Simulation summary

1. P4/nmm barium hydride chloride (001)/Pnnm tetraindium tritelluride (010) interface: r2SCAN+rVV10 work of separation 0.216 J/m², shortest distance across 3.42 Å, interface dipole 0.106 eV
2. Cmc21 SrBi2Ta2O9(100) on I4mm BaSrTi2O6(110) [perovskite (100)]: r2SCAN+rVV10 work of separation 1.99 J/m², shortest distance across 1.93 Å, interface dipole 1.26 eV
3. Fm-3m MgO(100) on P63/mmc BN(0001): r2SCAN+rVV10 work of separation 0.394 J/m², shortest distance across 3.00 Å, interface dipole 0.132 eV
4. interface between ruthenium aluminide (110) and divanadium carbide (111): r2SCAN+rVV10 (remark: this method failed its lab check) work of separation 3.99 J/m², work of adhesion (at most twice the metal's surface energy) 3.99 J/m², contact angle 62 degrees
5. Fm-3m potassium telluride (111)/P6<sub>3</sub>/mmc boron nitride (0001) interface: r2SCAN+rVV10 work of separation 0.220 J/m², shortest distance across 3.12 Å, interface dipole -0.0686 eV
6. Fm-3m iridium(111)/P6<sub>3</sub>/mmc carbon(0001) interface: r2SCAN+rVV10 work of separation 0.56 J/m², shortest distance across 3.41 Å, contact potential 1.27 eV
7. interface between potassium(110) and Ta-terminated tantalum diboride (0001): r2SCAN+rVV10 work of separation 1.19 J/m², work of adhesion (at most twice the metal's surface energy) 0.26 J/m², contact angle 0 degrees, spacing 3.19 Å
8. P6<sub>3</sub>mc beryllium oxide (10-10)/R-3 chromium germanium telluride (0001) interface: r2SCAN+rVV10 work of separation 0.328 J/m², shortest distance across 3.23 Å, interface dipole -0.00258 eV
9. Fm-3m calcium fluoride (110)/R-3 zinc hexafluorostannate (01-12) interface: r2SCAN+rVV10 work of separation 0.272 J/m², shortest distance across 2.35 Å, interface dipole 0.239 eV
10. Pbam Ti<sub>9</sub>Se<sub>2</sub>(010)/P6<sub>3</sub>/mmc lithium niobite (0001) interface: r2SCAN+rVV10 (remark: this method failed a lab check: work of separation) work of separation 0.71 J/m²
11. Fm-3m YB12(100) on Fm-3m MgS(100): r2SCAN+rVV10 (remark: this method failed a lab check: work of separation) work of separation 0.858 J/m²
12. Fm-3m germanium telluride (100)/Pnma molybdenum trioxide (100) interface: r2SCAN+rVV10 work of separation 0.342 J/m², shortest distance across 1.98 Å, interface dipole -2.04 eV
13. interface between calcium(111) and dimolybdenum carbide (110): r2SCAN+rVV10 work of separation 2.47 J/m², work of adhesion (at most twice the metal's surface energy) 1.12 J/m², contact angle 0 degrees, spacing 1.92 Å
14. I4/mmm Ca4Bi2O(001) on P63mc ZnO(10-10): r2SCAN+rVV10 work of separation 1.14 J/m², shortest distance across 2.22 Å, interface dipole -0.44 eV
15. I4/mmm TaNi<sub>2</sub>(001)/P4/mbm Nb<sub>3</sub>B<sub>2</sub>(100) interface: r2SCAN+rVV10 work of separation 5.35 J/m², shortest distance across 2.07 Å, contact potential 0.65 eV
16. Pm-3m YMg(100)/R-3m antimony telluride (0001) interface, coincidence cell 2: r2SCAN+rVV10 (remark: this method failed a lab check: work of separation) work of separation 2.82 J/m²
17. P42/mnm SnO2(100) on P-4m2 InGaP2(100) [zincblende (110)]: r2SCAN+rVV10 work of separation 1.17 J/m², shortest distance across 1.67 Å, interface dipole 0.36 eV
18. Fm-3m silver(111)/Pca2<sub>1</sub> zirconia(110) interface, coincidence cell 3: r2SCAN+rVV10 (remark: this method failed a lab check: work of separation) work of separation 1.03 J/m²
19. I-42m Cu2ZnGeSe4(001) on I-4 Cu2ZnSnS4(001), fit 2: r2SCAN+rVV10 work of separation 1.16 J/m², shortest distance across 2.19 Å, interface dipole -0.163 eV
20. P6<sub>3</sub>/mmc vanadium aluminum carbide (0001)/Fm-3m copper(111) interface, coincidence cell 2: r2SCAN+rVV10 work of separation 4.30 J/m², shortest distance across 2.40 Å, contact potential 0.0258 eV
21. Fm-3m rubidium bromide (110)/I-42d copper gallium telluride (110) interface: r2SCAN+rVV10 work of separation 0.254 J/m², shortest distance across 2.55 Å, interface dipole -1.88 eV
22. F-43m ScPdSb(110)/Pnma antimony trisulfide (100) interface: r2SCAN+rVV10 work of separation 1.01 J/m², shortest distance across 2.44 Å, interface dipole -0.48 eV
23. Cmcm LaRh(010) on I4/mmm WSi2(001): r2SCAN+rVV10 work of separation 2.83 J/m², shortest distance across 2.27 Å, contact potential -1.76 eV
24. Pm-3m trinickel silicide (100)/I4/mcm Cr<sub>5</sub>B<sub>3</sub>(001) interface: r2SCAN+rVV10 work of separation 6.58 J/m², shortest distance across 2.05 Å, contact potential 0.140 eV
25. P6<sub>3</sub>/mmc nickel arsenide (10-11)/R-3m SrNiF<sub>6</sub>(11-20) interface: r2SCAN+rVV10 (remark: this method failed a lab check: work of separation) work of separation 1.54 J/m²
26. Pbcm lead(II) oxide (100)/P2<sub>1</sub> ditellurium pentoxide (001) interface: r2SCAN+rVV10 work of separation 0.274 J/m², shortest distance across 2.99 Å, interface dipole -0.265 eV
27. R-3m bismuth(0001)/R-3m KSmS<sub>2</sub>(10-11) interface: r2SCAN+rVV10 (remark: this method failed a lab check: work of separation) work of separation 0.276 J/m²
28. P-3m1 BaMg<sub>2</sub>Sb<sub>2</sub>(10-11)/R3c bismuth ferrite (11-20) interface: r2SCAN+rVV10 work of separation 1.14 J/m², shortest distance across 1.94 Å, interface dipole 0.229 eV
29. Fm-3m potassium iodide (110)/I-42d copper indium sulfide (101) interface: r2SCAN+rVV10 work of separation 0.517 J/m², shortest distance across 2.85 Å, interface dipole -1.57 eV
30. Pb(001) on Nb-ended NbB2(0001) (aluminium diboride structure): r2SCAN+rVV10 work of separation 2.58 J/m², work of adhesion (at most twice the metal's surface energy) 0.93 J/m², contact angle 0 degrees, spacing 2.41 Å
31. Fm-3m calcium sulfide (100)/I-4 zinc aluminum selenide (100) interface: r2SCAN+rVV10 work of separation 0.226 J/m², shortest distance across 3.36 Å, interface dipole 0.143 eV
32. Fm-3m NdSb(100) on Fm-3m LaS(100): r2SCAN+rVV10 work of separation 0.903 J/m², shortest distance across 3.21 Å, contact potential 2.00 eV